Computed values

With r²SCAN+rVV10, we obtain for P6/mmm MgB2(10-11) on I4/m Nb5Se4(110) a work of separation of 1.48 J m-2, a closest atomic contact across the interface of 2.16 angstrom and a contact potential difference of -0.208 eV.

With r²SCAN+rVV10, we obtain for C6H4Ag2N4 in P21/c a basal spacing of the crystal of 3.10 angstrom and a closest atomic contact between neighboring layers of 2.56 angstrom.

With r²SCAN with spin–orbit coupling, we obtain for Cs4GeSiS6 in Cm a spin splitting ΔE_VB of 0.00 meV and a conduction-band spin splitting Δ_c of 0.00 meV.

With r²SCAN+rVV10, we obtain for Ba1 Hg1 Sb2 Sr1 in Cmc21, orthorhombic a distance to the convex hull of 0.0 meV atom⁻¹, an E_coh per atom of 3.12 eV per atom, a crystal density of 6.40 g/cm^3 and a formation energy per atom including spin-orbit coupling of -1.033 eV per atom.

Calculations on a (10-10)-oriented surface of Cu2 Ti1 in P63/mmc, hexagonal (8.3 Å film) with r2SCAN meta-GGA yield a magnetization M of 0.54 μB per atom.

With MS-B86bl, we obtain for V_{Sn}^{×} (site 3 of 3) in Ge1 Sn1 in P21, monoclinic (24-atom cell) a calculated E_LUMO − E_HOMO of 0.000 eV.

With r²SCAN with spin–orbit coupling, we obtain for electrons in Y2SiO4(CO3) in P-1 a Seebeck coefficient S at T = 900 K and doping concentration 1e+18 cm⁻³ of -817 μV/K, a Seebeck coefficient S at T = 900 K and doping concentration 1e+19 cm⁻³ of -619 μV/K, a Seebeck coefficient S at T = 900 K and doping concentration 1e+20 cm⁻³ of -420 μV/K and a Seebeck coefficient S at T = 900 K and doping concentration 1e+21 cm⁻³ of -220 μV/K.

Calculations on Sc1 Te1 in P63/mmc, hexagonal (+1.6% biaxial strain in the (0001) plane) with HSE06 hybrid DFT yield a frequency of the lowest Γ-point optical mode (negative values denote imaginary frequencies) of 74.86 cm-1.

Calculations on Cr5 Hg1 Se8 in C2/m, monoclinic with r2SCAN meta-GGA yield a calculated band gap of the insulating spin channel of 1.57 eV.

Calculations on Ba1 Np1 Rb2 S4 in P2/m, monoclinic with r²SCAN+rVV10 shifted to the HSE06 gap yield a long-wavelength limit of the optical refractive index n_∞ of 2.09, a high-frequency dielectric constant of 4.37, a 589 nm refractive index of 2.21, a zero-frequency electronic birefringence Δn(0) of 0.162, a birefringence at 589 nm of 0.224 and an energy at which direct absorption first reaches 1 per micrometre of 2.48 eV.

With r2SCAN meta-GGA, we obtain for Ga3 Nb1 Sc2 in Cmmm, orthorhombic a closest Nb–Ga contact distance of 2.85 angstrom and a closest Sc–Ga contact distance of 2.88 angstrom.

Calculations on Nb2PdSn in P21/m with r2SCAN meta-GGA yield an elastic constant C46 of 4.4 GPa.

Calculations on Mg1 O2 Zn1 in P-4m2, tetragonal (at 3 GPa) with r2SCAN meta-GGA yield a direction-averaged lattice contribution to the thermal conductivity at 300 K of 47.00 W m⁻¹ K⁻¹, a lattice contribution to the thermal conductivity normal to the c axis at 300 K of 51.58 W m⁻¹ K⁻¹, a c-axis phonon thermal conductivity κ_ph at T = 300 K of 37.83 W m⁻¹ K⁻¹ and an average κ_L at 300 K (isotopically pure) of 51.75 W m⁻¹ K⁻¹.

With r2SCAN meta-GGA, we obtain for Ir1 Ru5 V6 in P2/m, monoclinic a N(E_F) with SOC of 0.45 per eV per atom and an E_coh with spin-orbit coupling of 5.75 eV per atom.

With GGA-PBEsol, we obtain for a (110)-oriented surface of Fe1 Mo2 Ta3 in P4/mmm, tetragonal (6.7 Å film) a calculated band gap of 0.00 eV.

Calculations on Ga1 O1 Sc2 Y1 in P4/mmm, tetragonal with GGA-PBEsol yield a basal-plane resistivity scaling figure of merit (ρ_0λ) of 13.53 10⁻¹⁶ Ω m², an out-of-plane (c-axis) ρλ product of 13.07 10⁻¹⁶ Ω m², a Poisson's ratio (Hill) of 0.254, an aggregate compressional wave velocity V_P of 6.083 km/s, a polycrystalline transverse sound velocity of 3.492 km/s and a Θ_D (elastic) of 446.0 K.